At the r2SCAN level, rhombohedral CuPd8Ca3 (space group R3m, rhombohedral) shows a mean atomic volume of 18 A^3/atom.
At the GAM level, LaYSb (space group P4/nmm) shows a mean atomic volume of 32 A^3/atom.
At the r2SCAN+rVV10 level, orthorhombic AlKCs2P2 (space group Ibam, orthorhombic) shows a mean atomic volume of 31 A^3/atom.
At the r2SCAN level, monoclinic ordered Mg0.75Zn0.25O (space group Cm, monoclinic) shows a mean atomic volume of 12 A^3/atom.